Computed values

calcium cobalt germanide CaCo₃Ge₂ [No. 191]
functional: r²SCAN
magnetization M: 0.00 Bohr magnetons per atom

ZnAs2O4 [P21/c], (001) surface, ending in O over As2O, from the bulk band edges
functional: HSE06
conduction band minimum below the vacuum level: 1.81 eV

cobalt nickel palladium antimonide Co₂NiPd₁₁Sb₂ [No. 139]
functional: PET-OMat-S (machine-learned potential)
G_VRH: 46.17 GPa
Hill Young's modulus E_H: 125.5 GPa
highest zone-center phonon frequency of the computed cell: 221.7 cm-1
E_mix (ref. CoNi₆Sb and CoPd₆Sb, both P4/mmm): 1.742 meV per atom
ν_VRH: 0.359
aggregate compressional wave velocity V_P: 4.409 km/s

murdochite-type Mg₆MnO₈
functional: r²SCAN
atomic volume: 9.7 Å³ per atom

LaScIr4 [F-43m]
functional: r²SCAN
unscreened Drude plasma energy: 2.30 eV
lowest plasmon frequency: 12.84 eV
localised surface plasmon Q factor (−ε_1/ε_2) for 633 nm light: 0.45
solar absorptance of an opaque sample: 32 %
T_lum (film thickness 10 nm): 12 %
⟨ε_2^inter⟩ (800–2500 nm): 65

wurtzite-derived Zn₃MoN₄
functional: r²SCAN
Fröhlich binding energy for holes: 88 meV
electron Fröhlich polaron binding energy: 91 meV

lanthanum nickel iridium oxide LaNiIrO₆ [No. 149]
functional: r2SCAN+U
separation of the two highest valence bands in the VBM spin channel: 0.01 eV

intermetallic Zr₃NbPd₈ [No. 12]
functional: r²SCAN
min. optical phonon freq. at Γ (imag. as negative): 17.06 cm-1

potassium sulfide KS [No. 194]
functional: HSE06
min. optical phonon freq. at Γ (imag. as negative): 54.74 cm-1

C2 F3 N1 [No. 14], at 1.5 GPa
functional: PET-OMat-S+D3(BJ) (machine-learned potential)
atomic volume: 13.0 Å³ per atom

B1 LiF(100) deposited on tetragonal SnF₄(001), lattice match 2
functional: r2SCAN+rVV10
ideal work of separation: 0.146 J m-2
smallest cross-interface atomic separation: 2.40 Å
potential step due to the interface dipole: -0.0767 eV

amorphous Ta–Te–O (8.6 at.% Ta, 23.3 at.% Te and 68.1 at.% O)
functional: r2SCAN+rVV10
remark: a learned potential made the glass
average Born dynamical charge of oxygen: -2.33 e
average Born dynamical charge of tantalum: 6.47 e
average Born dynamical charge of tellurium: 4.40 e

lithium scandium oxide LiScO₂ [No. 141], Li antisite on the Sc site
functional: HSE06
remark: further charges may be stable
double donor level (+2/+1) above E_v: 0.96 eV
double donor level (+2/+1) below E_c: 4.80 eV
transition level (+1/-2) above E_v: 0.96 eV
transition level (+1/-2) below E_c: 4.80 eV

CuIrAl4 [Pmmn], 2 + 2 superlattice
functional: GGA-PBEsol
heat of formation: -0.41 eV atom⁻¹

scacchite (MnCl₂) [No. 166]
functional: GW (G0W0@r2SCAN)
calculated energy gap: 6.02 eV

Cu4 La4 O4 S1 Se3 [No. 99]
functional: r²SCAN
a: 5.714 Å
c: 8.733 Å
density: 6.656 g/cm3
mean NN distance: 2.397 Å
smallest first-neighbour distance of lanthanum: 2.367 Å
longest center-to-vertex distance in the La coordination polyhedron: 2.375 Å

C₈H₂₀Br₂CoO₆ [No. 2]
functional: r2SCAN+rVV10
T_C: 0.25 K
MFA critical temperature T_c: 0.71 K
Curie–Weiss θ: 0.71 K
spin wave (SW) bandwidth W_SW: 0.30 meV

V₂CH(01-11) surface [No. 164]
functional: r²SCAN
WF: 4.18 eV

ordered VSe₁.₅S₀.₅ [No. 187]
functional: r2SCAN+rVV10
V_zz(S): -5.18 ×10²¹ V/m²
η of the EFG at S: 0.00
absolute value of the nuclear quadrupole coupling constant of sulfur: 8.69 MHz
frequency of the uppermost S NQR line: 4.35 MHz

amorphous Ta–Si–Al–Ti–O (16 at.% Ta, 6 at.% Si, 4.7 at.% Al, 4.7 at.% Ti and 68.6 at.% O)
functional: r2SCAN+rVV10
remark: a learned potential made the glass; this method failed its lab check; its conductivities tend to be low
Allen–Feldman thermal conductivity κ_AF at T = 100 K: 0.353 W m-1 K-1
Allen–Feldman thermal conductivity κ_AF at T = 150 K: 0.483 W m-1 K-1
Allen–Feldman thermal conductivity κ_AF at T = 200 K: 0.578 W m-1 K-1
Allen–Feldman thermal conductivity κ_AF at T = 250 K: 0.650 W m-1 K-1
Allen–Feldman thermal conductivity κ_AF at T = 400 K: 0.778 W m-1 K-1
Allen–Feldman thermal conductivity κ_AF at T = 500 K: 0.824 W m-1 K-1

face-centered cubic Ag(111) deposited on hexagonal CdSe(11-20), lattice match 3
functional: r2SCAN+rVV10
remark: this method failed a lab check: work of separation
ideal work of separation: 0.852 J m-2

P-421m BaSe3(100) on P63mc CdS(11-20), fit 3
functional: r2SCAN+rVV10 with HSE06 band edges
valence band offset E_v(film) − E_v(substrate): 0.468 eV
conduction band offset E_c(film) − E_c(substrate): 0.135 eV

C1 Si1 [No. 24], at 20 GPa
functional: r²SCAN
longest center-to-vertex distance in the C coordination polyhedron: 1.572 Å
dilatation ΔV/V: -8.542 %

dysprosium scandium antimonide DyScSb [No. 129]
functional: r2SCAN+rVV10
real part of the dielectric constant at a wavelength of 633 nm: 4.7
imaginary part of the dielectric function at 633 nm: 11

Ge2 Si4 W3 [No. 21]
functional: SevenNet-l3i5 (machine-learned potential)
compression modulus: 216 GPa

C₁₀H₁₅Cl [No. 2]
functional: HSE06
calculated direct band gap: 6.81 eV
calculated band-gap energy (incl. SOC): 6.65 eV

Ag2 Be1 Ge1 O4 [No. 82], at 300 K
functional: r²SCAN
50% thermal conductivity accumulation frequency at 100 nm grain size: 67 cm-1
90% thermal conductivity accumulation frequency at 100 nm grain size: 328 cm-1

ordered Ga₀.₆₂₅Al₀.₃₇₅P [No. 38], -3% uniaxial strain along [001]
functional: MACE-MPA-0 (machine-learned potential)
atomic volume: 20.7 Å³ per atom

sodium copper cadmium fluoride Na₂CuCdF₆ [No. 14]
functional: r2SCAN+U
average partial charge on sodium by Bader partitioning: 0.91 e
average partial charge on copper by Bader partitioning: 1.44 e
average partial charge on cadmium by Bader partitioning: 1.49 e
average partial charge on fluorine by Bader partitioning: -0.79 e

Ce3 Cu1 S7 Si1 [No. 173], at 600 K
functional: r²SCAN
phononic part of the thermal conductivity: 1.2 W m-1 K-1
phonon thermal conductivity of the isotopically pure crystal: 1.2 W m-1 K-1
κ_lat (grain size 100 nm): 0.96 W m-1 K-1
lattice thermal diffusivity: 0.67 mm²/s
heat capacity at constant volume (C_v): 1.82 MJ/(m³ K)
anharmonic phonon line width in % of frequency (heat-capacity-weighted average): 4.2

gallium nitride GaN, Ca dopant on a Ga site adjacent to a F dopant on a N site
functional: HSE06
remark: shallow levels aren't counted
highest charge state in which the defect is stable: 1 e
most negative stable charge state: -1 e

Au2 Ba1 S1 Se3 Sn1 [No. 1]
functional: r2SCAN+rVV10 shifted to the HSE06 gap
n(589 nm) at 52° from the b axis: 2.85
refractive index (589 nm, 38° from c): 3.16
refractive index n for 589 nm light polarised nearly normal to the b–c plane: 3.25